DFT results

orthorhombic Cu$_{2}$ZnO$_{3}$ [Pmmn] | r²SCAN+U | mean Bader charge (Cu): 1.15 e | mean Bader charge (Zn): 1.34 e | mean Bader charge (O): -1.21 e
GaTaO4 [Cmmm] | DFT-r2SCAN | formation energy: -2.66 eV per atom
tetragonal Mg$_{7}$Cd$_{8}$Zn$_{16}$SnTe$_{32}$ [P$\bar{4}$2m] | DFT-HSE06 | volume: 32.0 Å³ per atom
orthorhombic Y$_{4}$C$_{5}$ [Pbam] | r²SCAN+rVV10 | magnetic moment: 0.00 μB per atom
monoclinic BiIBr$_{4}$ [C2/c] | r²SCAN+rVV10 | energy above hull: 50 meV/atom | cohesive energy: 2.17 eV/atom | density: 4.67 g/cm³ | formation energy with spin-orbit coupling: -0.455 eV/atom
monoclinic SrSc$_{2}$Si$_{3}$O$_{10}$ [P2$_{1}$/m] | DFT-r2SCAN (remark: without LO-TO splitting) | highest zone-center phonon: 1075 cm⁻¹
triclinic MnTi$_{5}$Se$_{10}$ [P$\bar{1}$] | DFT-r2SCAN | mean Bader basin volume (Mn): 11.8 Å³ | mean Bader basin volume (Ti): 9.8 Å³ | mean Bader basin volume (Se): 28.8 Å³
SrTi(BO3)2 [R-3], holes | HSE06 + spin-orbit coupling | Seebeck coefficient at 300 K (doping 1e+18 per cm³): 706 μV/K | Seebeck coefficient at 300 K (doping 1e+19 per cm³): 508 μV/K | Seebeck coefficient at 300 K (doping 1e+20 per cm³): 313 μV/K | Seebeck coefficient at 300 K (doping 1e+21 per cm³): 144 μV/K